{"formula": "SrLaMgTaO₆", "sg": "P2₁, monoclinic", "xc": "DFT (r2SCAN)", "E_form [eV/atom]": -3.42}
{"formula": "ScMoB₄", "sg": "Immm, orthorhombic", "xc": "DFT (r2SCAN)", "calculated band gap [eV]": 0.00}
{"formula": "V3W3B8", "sg": "Pmm2", "xc": "DFT (r2SCAN)", "worst-axis ρ0λ [×10⁻¹⁶ Ω m²]": 14.3}
{"formula": "Sc₂Te", "sg": "Pnma, orthorhombic", "case": "at 600 K", "xc": "DFT (r2SCAN)", "median MFP of heat-carrying phonons [nm]": 15, "median velocity of the phonons responsible for heat conduction [km/s]": 2.5, "median lifetime of the phonons responsible for heat conduction [ps]": 6.0}
{"formula": "MoCoGe", "sg": "Pnma, orthorhombic", "xc": "DFT (r2SCAN)", "D(EF) [per eV per atom]": 0.47}
{"formula": "Mo₇Se₈", "sg": "P1̄, triclinic", "xc": "DFT (r2SCAN)", "shear modulus G [GPa]": 35, "Young's modulus (Y) [GPa]": 86}
{"formula": "MoPt₆Al", "sg": "P4/mmm, tetragonal", "xc": "DFT (r2SCAN)", "EFG Vzz (Mo) [×10²¹ V/m²]": -1.18, "η of the EFG at Mo": 0.00, "magnitude of CQ(Mo) [MHz]": 0.630, "highest nuclear quadrupole resonance frequency of molybdenum [MHz]": 0.189, "EFG Vzz (Al) [×10²¹ V/m²]": -0.05, "η of the EFG at Al": 0.00}
{"formula": "AgCuZnGeSe4", "sg": "I-4", "xc": "DFT (r2SCAN)", "calculated density [g/cc]": 5.575, "nearest-neighbor distance averaged over all atoms [angstrom]": 2.442, "lattice constant a [angstrom]": 5.717, "unit cell dimension c [angstrom]": 11.40, "⟨dNN⟩ (Ge site, 4-fold coordination) [angstrom]": 2.408}
{"formula": "(110) WIr₂Al surface", "sg": "P4/mmm, tetragonal", "case": "8.0 Å film", "xc": "DFT (r2SCAN)", "surface energy γ [J/m^2]": 3.07}
{"formula": "VWNbRu", "sg": "F4̄3m, cubic", "xc": "DFT (LDA)", "remark": "without LO-TO splitting", "top zone-centre optical mode [cm^-1]": 247}
{"formula": "V₂W₃Mo₂", "sg": "C2/m, monoclinic", "xc": "DFT (r2SCAN)", "E_form [eV/atom]": -0.09}
{"formula": "CaZn2N2", "sg": "P-3m1", "case": "electrons", "xc": "HSE06 + SOC", "S (900 K, doping 1e+18 cm⁻³) [uV/K]": -426, "S (900 K, doping 1e+19 cm⁻³) [uV/K]": -235, "S (900 K, doping 1e+20 cm⁻³) [uV/K]": -87}
{"formula": "WO3", "sg": "P212121", "case": "electrons", "xc": "r2SCAN + SOC", "largest ratio of power factor to scattering time at 300 K [×10¹⁰ W/(m K² s)]": 13, "largest ratio of power factor to scattering time at 600 K [×10¹⁰ W/(m K² s)]": 31, "largest ratio of power factor to scattering time at 900 K [×10¹⁰ W/(m K² s)]": 62}
{"formula": "CsAgYCl₆", "sg": "C2, monoclinic", "xc": "r2SCAN+rVV10", "energy above the hull (EAH) [meV per atom]": 85, "cohesive energy of the solid [eV/atom]": 3.70, "calculated density [g/cc]": 2.96}
{"formula": "RbAcCoO4", "sg": "P21/m", "xc": "r2SCAN+U", "EFG Vzz (Rb) [×10²¹ V/m²]": 3.09, "η of the EFG at Rb": 0.04, "magnitude of CQ(Rb) [MHz]": 9.97, "highest nuclear quadrupole resonance frequency of rubidium [MHz]": 4.99, "EFG Vzz (Co) [×10²¹ V/m²]": -6.17, "η of the EFG at Co": 0.02}
{"formula": "CaGa2As2", "sg": "R-3m", "case": "holes", "xc": "r2SCAN + SOC", "remark": "The undoped crystal's own electrons and holes change the coefficient by 10 μV/K or more up to 10¹⁹ per cm³ at 600 K and up to 10¹⁹ at 900 K, and the second set's often at heavier doping and lower temperature too. Those values hang on the gap, and on giving electrons and holes the same relaxation time. r2SCAN usually makes a gap too narrow. HSE06 gives these bands a gap of 0.38 eV", "S (300 K, doping 1e+18 cm⁻³) [uV/K]": 239, "S (300 K, doping 1e+19 cm⁻³) [uV/K]": 97, "S (300 K, doping 1e+20 cm⁻³) [uV/K]": 33}
{"formula": "TaCrCo", "sg": "Amm2", "xc": "DFT (r2SCAN)", "Cr–Cr nearest-neighbor distance [angstrom]": 2.34, "Co–Co nearest-neighbor distance [angstrom]": 2.35, "distance between the nearest chromium and cobalt atoms [angstrom]": 2.38, "distance between the nearest tantalum and cobalt atoms [angstrom]": 2.79}
{"formula": "MgCdO₂", "sg": "R3̄m, rhombohedral", "case": "Cl-for-O substitution (Cl_O)", "xc": "r2SCAN with HSE06 band edges", "remark": "further charges may be stable", "(+1/0) level relative to the valence band maximum [eV]": 2.92, "donor ionization energy (+1/0) [eV]": 0.02}
{"formula": "LuPt₂B", "sg": "P6₂22, hexagonal", "xc": "DFT (r2SCAN)", "Lu 5d PDOS per atom integrated over occupied states": 2.1, "EF-referenced center of mass of the occupied Lu 5d partial DOS [eV]": -3.38, "Lu 4f PDOS per atom integrated over occupied states": 14, "EF-referenced center of mass of the occupied Lu 4f partial DOS [eV]": -5.05, "Pt 5d PDOS per atom integrated over occupied states": 8.8, "EF-referenced center of mass of the occupied Pt 5d partial DOS [eV]": -4.10}
{"formula": "Rb₃AcU₂O₉", "sg": "P3̄m1, trigonal", "xc": "DFT (r2SCAN)", "volume [A^3/atom]": 17.6}
{"formula": "HfVO₄F", "sg": "C2/m, monoclinic", "xc": "DFT (r2SCAN)", "elastic modulus c46 [GPa]": 10.7}
{"formula": "Ti₆Pd₅Pt", "sg": "Cmmm, orthorhombic", "xc": "DFT (r2SCAN)", "absolute local spin moment on Ti including SOC [μ_B]": 0.63}
{"formula": "Fe2Sb3Te", "sg": "Pm", "xc": "DFT (r2SCAN)", "partial DOS of Fe 3d states at EF per eV and Fe atom": 0.55, "partial DOS of Sb 5s states at EF per eV and Sb atom": 0.009, "partial DOS of Sb 5p states at EF per eV and Sb atom": 0.13, "partial DOS of Te 5s states at EF per eV and Te atom": 0.008, "partial DOS of Te 5p states at EF per eV and Te atom": 0.12}
{"formula": "FeSe2", "sg": "Pa-3", "case": "F on Se's site", "xc": "r2SCAN with HSE06 band edges", "(+1/0) level relative to the valence band maximum [eV]": 1.23, "donor ionization energy (+1/0) [eV]": 0.35}